GaAlGeO5 (Cc) by r2SCAN => cell volume V 299.5 Å³, number of atoms in the cell 32
gold indium antimonide (Au4In7Sb) (P-43m, #215) by r²SCAN+SOC => cell volume V (Z = 1) 286.5 Å³
lanthanum palladium iridium silicide (La2Pd3IrSi4) (P4mm, #99) by PET-MAD-S 1.6 (machine-learned potential) => cell volume V (Z = 1) 181.7 Å³
sodium barium silver bromide (NaBa2AgBr6) (R3, #146) by r²SCAN+SOC => cell volume V (hexagonal axes, Z = 3) 1045 Å³